{"compound": "MoNa2Cl6", "space_group": "R-3, #148", "method": "r²SCAN+U+rVV10", "effective mass of conduction electrons within the a–b plane [m_e]": 2.5, "effective electron mass in the c direction [m_e]": 3.2}
{"compound": "calcium bromide iodide", "space_group": "P21/m, #11", "method": "r²SCAN+rVV10", "formation energy from the elements [eV per atom]": -2.06}
{"compound": "ZnBa2F6(3 1 1)", "space_group": "Cmce, #64", "system": "top layer a half-occupied layer of F, then 2 F and 2 F, from the bulk band edges", "method": "DFT (r2SCAN)", "surface electron affinity (EA) [eV]": 1.59}
{"compound": "LaCuMgTe3", "space_group": "P21/m", "method": "r²SCAN+rVV10", "Pugh ratio (K/G)": 1.92, "longitudinal acoustic velocity [km s⁻¹]": 3.64, "transverse wave speed cT [km s⁻¹]": 2.02, "Debye sound velocity vD [km s⁻¹]": 2.25, "Debye temp. [K]": 221, "minimum lattice thermal conductivity [W/m·K]": 0.46}
{"compound": "SnAl2ZnN4", "space_group": "I-4, #82", "method": "PET-OMAD-S (machine-learned potential)", "lowest zone-centre optic mode frequency (negative when imaginary) [cm⁻¹]": 160.8}
{"compound": "Sr3In2P4", "space_group": "Pnnm", "method": "DFT (PBEsol)", "formation energy from the elements [eV per atom]": -0.84}
{"compound": "Y2CuGa3", "space_group": "P3m1", "method": "DFT (r2SCAN)", "N_4d(EF) of Y in states/(eV·Y atom)": 0.34, "N_3d(EF) of Cu in states/(eV·Cu atom)": 0.061, "N_4s(EF) of Ga in states/(eV·Ga atom)": 0.011, "N_4p(EF) of Ga in states/(eV·Ga atom)": 0.11}
{"compound": "Bi2MnY6", "space_group": "P-62m, #189", "system": "j: 1.0, double counting: fixed, kelvin: 600", "method": "r²SCAN+DMFT at 600 K with J = 1 eV and a fixed double counting", "percentage of magnetic-ion-derived states at the poorer edge of the DMFT gap Eg, reported as 0 if Eg is zero or set by a wide band [%]": 0.00}
{"compound": "TaMg2N3", "space_group": "C2/m, #12", "system": "Ti(Ta) defect, in the growth regime where the defect forms most readily", "method": "r²SCAN with HSE06 band edges", "formation energy with the Fermi level at midgap [eV]": 0.34}
{"compound": "Ir4SnSi3", "space_group": "Pm", "method": "DFT (r2SCAN)", "Si 3p orbital occupancy per atom": 2.6, "occupied Si 3p band center relative to the Fermi level [eV]": -4.38}
{"compound": "Sn2NiCdN4", "space_group": "I-4, #82", "system": "superlattice with a 1 + 1 repeat", "method": "PBEsol+DMFT", "max. long-lived d moment (PM state) [μ_B]": 1.879, "maximum instantaneous local moment of a d shell [μ_B]": 1.929}
{"compound": "Li4RaBi2", "space_group": "R-3m", "method": "r²SCAN+rVV10", "electron DOS effective mass [m_e]": 0.94, "conduction band effective density of states Nc at 300 K [cm^-3]": 2.3e+19, "ΔE to next CB [eV]": 0.90, "mh* [m_e]": 0.47, "hole density-of-states effective mass [m_e]": 1.0, "Nv at 300 K [cm^-3]": 2.5e+19}